First-principles data

- La3AgSiS7 (space group No. 173): DFT-r2SCAN unit-cell volume 555.1 Å³, number of formula units Z 2, volume per atom 23.13 Å³